At the r2SCAN meta-GGA level, the 121Sb nuclear gamma resonance (NGR) spectrum of Hf3Ba8Sb4O24 [#139] shows an average isomer shift relative to InSb of 7.68 mm/s.

At the r²SCAN+D4 level, Zn7S3SeTe3 [#160] (remark: doubtful: it includes the strain energy of another functional's geometry) shows a heat of formation of -0.73 eV atom⁻¹.